First-principles data

We ran r2SCAN+rVV10 on tetragonal Zn2MgAgSe4 in #121 and found that its distance to the convex hull is 116 meV per atom, its cohesive energy is 3.09 eV/atom, its density of states at the Fermi level is 0.61 per eV per atom, its unenhanced Sommerfeld coefficient γ is 11.52 mJ/(mol K²) and its crystal density is 5.00 g cm⁻³.

We ran r2SCAN on cubic SnFe4P12 in #204 and found that its distance to the convex hull is 124 meV per atom, its cohesive energy is 3.92 eV/atom, its density of states at the Fermi level is 0.18 per eV per atom, its unenhanced Sommerfeld coefficient γ is 7.1 mJ/(mol K²), its crystal density is 4.95 g cm⁻³ and its ΔHf (incl. SOC) is -0.236 eV/atom.

We ran r2SCAN on tetragonal Ir5Fe4V4 in #87 and found that its distance to the convex hull is 115 meV per atom, its cohesive energy is 5.92 eV/atom, its density of states at the Fermi level is 0.81 per eV per atom, its unenhanced Sommerfeld coefficient γ is 24.8 mJ/(mol K²), its crystal density is 13.24 g cm⁻³ and its ΔHf (incl. SOC) is -0.311 eV/atom.

When monoclinic cobalt diselenide (CoSe2) in #12 is calculated with r2SCAN, the distance to the convex hull is 20 meV per atom, the cohesive energy is 3.58 eV/atom, the density of states at the Fermi level is 0.26 per eV per atom, the unenhanced Sommerfeld coefficient γ is 1.83 mJ/(mol K²) and the crystal density is 6.98 g cm⁻³. When CoSe2 (Pa-3) is measured, the density is 7.1618 g/cm³ (300 K). When CoSe2 (phase not stated) is measured, the Sommerfeld coefficient is 11.01 mJ/(mol K²) (polycrystal).

We ran r2SCAN on monoclinic CuV2 in #11 and found that its distance to the convex hull is 18 meV per atom, its cohesive energy is 4.40 eV/atom, its density of states at the Fermi level is 0.64 per eV per atom, its unenhanced Sommerfeld coefficient γ is 4.53 mJ/(mol K²) and its crystal density is 7.16 g cm⁻³.

When Ti3Rh2IrGa3 in P-62m is calculated with r2SCAN, the distance to the convex hull is 44 meV per atom, the cohesive energy is 5.31 eV/atom, the density of states at the Fermi level is 0.26 per eV per atom, the unenhanced Sommerfeld coefficient γ is 5.58 mJ/(mol K²), the crystal density is 9.30 g cm⁻³ and the ΔHf (incl. SOC) is -0.795 eV/atom.

When tetragonal Ru2Si in #139 is calculated with r2SCAN, the distance to the convex hull is 69 meV per atom, the cohesive energy is 6.12 eV/atom, the density of states at the Fermi level is 0.84 per eV per atom, the unenhanced Sommerfeld coefficient γ is 5.97 mJ/(mol K²) and the crystal density is 9.92 g cm⁻³. Measurements on Ru2Si (Pnma) find a density of 9.749 g/cm³ (X-ray).

When orthorhombic FeHo3B7 in #63 is calculated with r2SCAN, the distance to the convex hull is 0.0 meV per atom, the density of states at the Fermi level is 0.19 per eV per atom, the unenhanced Sommerfeld coefficient γ is 5.0 mJ/(mol K²), the crystal density is 8.50 g cm⁻³ and the μ_net without 4f moments is 0.53 μB per formula unit.